DFT (r2SCAN) run on CuNi3 (#187) finished: colour CIELAB (L*) = 87, colour CIELAB (a*) = -2, colour CIELAB (b*) = 4, colour CIELAB (C*) = 5
DFT (r2SCAN) run on Co2CeGe2 (#139) finished: colour CIELAB (L*) = 71, colour CIELAB (a*) = 4, colour CIELAB (b*) = 6, colour CIELAB (C*) = 7
DFT (r2SCAN) run on PtRhNiTa (#119) finished: colour CIELAB (L*) = 78, colour CIELAB (a*) = -2, colour CIELAB (b*) = -4, colour CIELAB (C*) = 5
DFT (r2SCAN) run on Sr2Mg2Ag15 (R-3m) finished: colour CIELAB (L*) = 95, colour CIELAB (a*) = 0.00, colour CIELAB (b*) = 3, colour CIELAB (C*) = 3
DFT (r2SCAN) run on Ga6ScLa (#123) finished: colour CIELAB (L*) = 88, colour CIELAB (a*) = -1, colour CIELAB (b*) = 2, colour CIELAB (C*) = 2
DFT (r2SCAN) run on CaCuGe3 (P2/m) finished: colour CIELAB (L*) = 79, colour CIELAB (a*) = -2, colour CIELAB (b*) = 1, colour CIELAB (C*) = 2
DFT (r2SCAN) run on Ca2Ir12Si7 (P-6) finished: colour CIELAB (L*) = 77, colour CIELAB (a*) = -1, colour CIELAB (b*) = 2, colour CIELAB (C*) = 2
DFT (r2SCAN) run on WTi2 (#164) finished: colour CIELAB (L*) = 75, colour CIELAB (a*) = 4, colour CIELAB (b*) = 4, colour CIELAB (C*) = 5
DFT (r2SCAN) run on Ca3Ni7Al2 (R-3m) finished: colour CIELAB (L*) = 81, colour CIELAB (a*) = 0.00, colour CIELAB (b*) = 10, colour CIELAB (C*) = 10
DFT (r2SCAN) run on ScZrGe2 (Amm2) finished: colour CIELAB (L*) = 74, colour CIELAB (a*) = 1, colour CIELAB (b*) = 4, colour CIELAB (C*) = 4
DFT (r2SCAN) run on AlIr5Sc2B2 (#127) finished: colour CIELAB (L*) = 76, colour CIELAB (a*) = -1, colour CIELAB (b*) = 2, colour CIELAB (C*) = 2
r2SCAN+rVV10 run on Y3Zr2N4 (P-3m1) finished: colour CIELAB (L*) = 78, colour CIELAB (a*) = -9, colour CIELAB (b*) = 27, colour CIELAB (C*) = 28